formula & symmetry & theory & mean hole mass [mₑ] \\
\hline
In2Ba2Se5 & Pbca & r2SCAN+rVV10, without spin-orbit coupling, averaged at 300 K, over all directions & 0.99 \\